Computed values

Within HSE06, iridium at the germanium position in Ge33.33O66.67 glass (average over sites) (remark: this method missed its lab check; a learned potential made the glass; often inside a band) is found to have an unrelaxed charge transition level from E_VBM, -1 → -2 in the -1 geometry of 5.99 eV and a vertical trap depth below the conduction band edge for q = -1 → -2 of -0.75 eV.

Interstitial C in amorphous TiO2 (mean over sites) was studied in HSE06 (remark: this method missed its lab check; a learned potential made the glass; only 1 of 6 sites gave a value), where its unrelaxed charge transition level from E_VBM, +3 → +2 in the +3 geometry equals 3.84 eV and its vertical trap depth below the conduction band edge for q = +3 → +2 equals 0.43 eV.

Electrons trapped by the film itself in Al40O60 glass (average over sites) was studied in HSE06 (remark: this method missed its lab check; a learned potential made the glass), where its unrelaxed charge transition level from E_VBM, -1 → 0 in the -1 geometry equals 3.71 eV, its vertical trap depth below the conduction band edge for q = -1 → 0 equals 1.75 eV, its unrelaxed charge transition level from E_VBM, -2 → -1 in the -2 geometry equals 2.62 eV and its vertical trap depth below the conduction band edge for q = -2 → -1 equals 2.84 eV.

Interstitial C in amorphous La2Si2O7 (mean over sites) was studied in HSE06 (remark: this method missed its lab check; a learned potential made the glass), where its unrelaxed charge transition level from E_VBM, +3 → +4 in the +3 geometry equals 0.54 eV, its vertical trap depth below the conduction band edge for q = +3 → +4 equals 5.32 eV, its unrelaxed charge transition level from E_VBM, +3 → +2 in the +3 geometry equals 4.27 eV, its vertical trap depth below the conduction band edge for q = +3 → +2 equals 1.49 eV, its unrelaxed charge transition level from E_VBM, +2 → +1 in the +2 geometry equals 5.30 eV and its vertical trap depth below the conduction band edge for q = +2 → +1 equals 0.55 eV.